DFT results

According to r2SCAN with HSE06 band edges, a vacancy on the antimony sublattice in Ba$_3$MgSb$_2$O$_9$ (P6$_3$/mmc) has a transition level above valence band (+2/+1) of 1.20 eV, a transition level below conduction band (+2/+1) of 3.61 eV, a transition level above valence band (+1/0) of 1.25 eV and a transition level below conduction band (+1/0) of 3.57 eV. At the r2SCAN with HSE06 band edges level, a sulfur-for-phosphorus substitution in CoP$_3$ skutterudite (remark: further charges may be stable) shows a transition level above valence band (+1/-1) of 0.03 eV and a transition level below conduction band (+1/-1) of 0.16 eV. According to r2SCAN with HSE06 band edges, a neodymium-for-strontium substitution in Sr$_3$B$_2$S$_6$ (C2/c) (8f (0.16, 0.49, 0.59)) (remark: further charges may be stable; 4f levels left out) has a transition level above valence band (+1/0) of 2.47 eV and a transition level below conduction band (+1/0) of 0.83 eV. At the r2SCAN with HSE06 band edges level, Si on As's site in LaAsO4 (I41/a) shows a transition level above valence band (0/-1) of 1.68 eV and a transition level below conduction band (0/-1) of 4.59 eV.